DFT results

Calculations on DyRuAsO (P4/nmm, #129) with DFT-r2SCAN yield a temperature coefficient of resistance (TCR) at room temperature of 0.36 % per K, a volume resistivity at 77 K of 4.6 uOhm cm, an electrical resistivity ρ at room temperature of a 8 nm wire oriented along the most favourable of the three axes of 35 uOhm cm, a current-weighted MFP at room temperature of 11 nm, a τ_Drude (300 K) of 22 fs and an electronic heat conductivity λe at room temperature by the Wiedemann–Franz–Lorenz law of 26 W m⁻¹ K⁻¹.
Calculations on YAgSn (P6_3mc, #186) with DFT-r2SCAN yield a temperature coefficient of resistance (TCR) at room temperature of 0.35 % per K, a volume resistivity at 77 K of 6.0 uOhm cm, an electrical resistivity ρ at room temperature of a 8 nm wire oriented along the most favourable of the three axes of 89 uOhm cm, a current-weighted MFP at room temperature of 30 nm, a τ_Drude (300 K) of 46 fs and an electronic heat conductivity λe at room temperature by the Wiedemann–Franz–Lorenz law of 23 W m⁻¹ K⁻¹.
Calculations on Y2NiZn (P2_1/m, #11) with DFT-r2SCAN yield a temperature coefficient of resistance (TCR) at room temperature of 0.35 % per K, a volume resistivity at 77 K of 13 uOhm cm, an electrical resistivity ρ at room temperature of a 8 nm wire oriented along the most favourable of the three axes of 78 uOhm cm, a current-weighted MFP at room temperature of 2.9 nm, a τ_Drude (300 K) of 7.9 fs and an electronic heat conductivity λe at room temperature by the Wiedemann–Franz–Lorenz law of 11 W m⁻¹ K⁻¹.
With PBEsol with spin–orbit coupling, we obtain for A15 W3Si a temperature coefficient of resistance (TCR) at room temperature of 0.36 % per K, a volume resistivity at 77 K of 2.4 uOhm cm, an electrical resistivity ρ at room temperature of a 8 nm wire oriented along the most favourable of the three axes of 30 uOhm cm, a current-weighted MFP at room temperature of 6.6 nm, a τ_Drude (300 K) of 9.4 fs and an electronic heat conductivity λe at room temperature by the Wiedemann–Franz–Lorenz law of 46 W m⁻¹ K⁻¹.
Calculations on Nb2MoSn (P4_2/mmc, #131) with PBEsol with spin–orbit coupling yield a temperature coefficient of resistance (TCR) at room temperature of 0.37 % per K, a volume resistivity at 77 K of 13 uOhm cm, an electrical resistivity ρ at room temperature of a 8 nm wire oriented along the most favourable of the three axes of 120 uOhm cm, a current-weighted MFP at room temperature of 3.6 nm, a τ_Drude (300 K) of 10 fs and an electronic heat conductivity λe at room temperature by the Wiedemann–Franz–Lorenz law of 7.7 W m⁻¹ K⁻¹.
With DFT-r2SCAN, we obtain for FeB-type YNi a temperature coefficient of resistance (TCR) at room temperature of 0.35 % per K, a volume resistivity at 77 K of 6.4 uOhm cm, an electrical resistivity ρ at room temperature of a 8 nm wire oriented along the most favourable of the three axes of 40 uOhm cm, a current-weighted MFP at room temperature of 4.8 nm, a τ_Drude (300 K) of 11 fs and an electronic heat conductivity λe at room temperature by the Wiedemann–Franz–Lorenz law of 21 W m⁻¹ K⁻¹.
With DFT-r2SCAN, we obtain for CaRh2B2 (Fddd, #70) a temperature coefficient of resistance (TCR) at room temperature of 0.42 % per K, a volume resistivity at 77 K of 4.3 uOhm cm, an electrical resistivity ρ at room temperature of a 8 nm wire oriented along the most favourable of the three axes of 63 uOhm cm, a current-weighted MFP at room temperature of 11 nm, a τ_Drude (300 K) of 22 fs and an electronic heat conductivity λe at room temperature by the Wiedemann–Franz–Lorenz law of 19 W m⁻¹ K⁻¹.
With DFT-r2SCAN, we obtain for tungsten a temperature coefficient of resistance (TCR) at room temperature of 0.37 % per K, a volume resistivity at 77 K of 0.66 uOhm cm, an electrical resistivity ρ at room temperature of a 8 nm wire oriented along the most favourable of the three axes of 18 uOhm cm, a current-weighted MFP at room temperature of 19 nm, a τ_Drude (300 K) of 17 fs and an electronic heat conductivity λe at room temperature by the Wiedemann–Franz–Lorenz law of 140 W m⁻¹ K⁻¹.
Calculations on LaPtSn (P-62m) with PBEsol with spin–orbit coupling yield a temperature coefficient of resistance (TCR) at room temperature of 0.34 % per K, a volume resistivity at 77 K of 11 uOhm cm, an electrical resistivity ρ at room temperature of a 8 nm wire oriented along the most favourable of the three axes of 43 uOhm cm, a current-weighted MFP at room temperature of 10 nm, a τ_Drude (300 K) of 22 fs and an electronic heat conductivity λe at room temperature by the Wiedemann–Franz–Lorenz law of 14 W m⁻¹ K⁻¹.
Calculations on YPdAuSi2 (I-4m2, #119) with PBEsol with spin–orbit coupling yield a temperature coefficient of resistance (TCR) at room temperature of 0.37 % per K, a volume resistivity at 77 K of 2.2 uOhm cm, an electrical resistivity ρ at room temperature of a 8 nm wire oriented along the most favourable of the three axes of 19 uOhm cm, a current-weighted MFP at room temperature of 11 nm, a τ_Drude (300 K) of 13 fs and an electronic heat conductivity λe at room temperature by the Wiedemann–Franz–Lorenz law of 56 W m⁻¹ K⁻¹.
Calculations on PrAuAl (Pnma, #62) with DFT-r2SCAN yield a temperature coefficient of resistance (TCR) at room temperature of 0.35 % per K, a volume resistivity at 77 K of 17 uOhm cm, an electrical resistivity ρ at room temperature of a 8 nm wire oriented along the most favourable of the three axes of 84 uOhm cm, a current-weighted MFP at room temperature of 2.4 nm, a τ_Drude (300 K) of 5.7 fs and an electronic heat conductivity λe at room temperature by the Wiedemann–Franz–Lorenz law of 8.5 W m⁻¹ K⁻¹.
Calculations on ScAu2 (I4/mmm, #139) with PBEsol with spin–orbit coupling yield a temperature coefficient of resistance (TCR) at room temperature of 0.35 % per K, a volume resistivity at 77 K of 2.2 uOhm cm, an electrical resistivity ρ at room temperature of a 8 nm wire oriented along the most favourable of the three axes of 23 uOhm cm, a current-weighted MFP at room temperature of 15 nm, a τ_Drude (300 K) of 22 fs and an electronic heat conductivity λe at room temperature by the Wiedemann–Franz–Lorenz law of 64 W m⁻¹ K⁻¹.
Calculations on Hf4CN3 (Pm-3m, #221) with PBEsol with spin–orbit coupling yield a temperature coefficient of resistance (TCR) at room temperature of 0.43 % per K, a volume resistivity at 77 K of 1.4 uOhm cm, an electrical resistivity ρ at room temperature of a 8 nm wire oriented along the most favourable of the three axes of 20 uOhm cm, a current-weighted MFP at room temperature of 7.4 nm, a τ_Drude (300 K) of 7.3 fs and an electronic heat conductivity λe at room temperature by the Wiedemann–Franz–Lorenz law of 59 W m⁻¹ K⁻¹.
With DFT-r2SCAN, we obtain for La5PtSe4 (I4/mmm, #139) a temperature coefficient of resistance (TCR) at room temperature of 0.34 % per K, a volume resistivity at 77 K of 14 uOhm cm, an electrical resistivity ρ at room temperature of a 8 nm wire oriented along the most favourable of the three axes of 79 uOhm cm, a current-weighted MFP at room temperature of 4.5 nm, a τ_Drude (300 K) of 8.2 fs and an electronic heat conductivity λe at room temperature by the Wiedemann–Franz–Lorenz law of 11 W m⁻¹ K⁻¹.
Calculations on LaNiZnSn2 (P4/nmm, #129) with DFT-r2SCAN yield a temperature coefficient of resistance (TCR) at room temperature of 0.35 % per K, a volume resistivity at 77 K of 4.3 uOhm cm, an electrical resistivity ρ at room temperature of a 8 nm wire oriented along the most favourable of the three axes of 36 uOhm cm, a current-weighted MFP at room temperature of 9.9 nm, a τ_Drude (300 K) of 14 fs and an electronic heat conductivity λe at room temperature by the Wiedemann–Franz–Lorenz law of 34 W m⁻¹ K⁻¹.